Computed values

Task: estimate the r2SCAN result for orthorhombic Al3Hf2Sc (Imma).
Answer: ρλ along the worst axis 16.7 ×10⁻¹⁶ Ω m² and transport spin polarization 20 %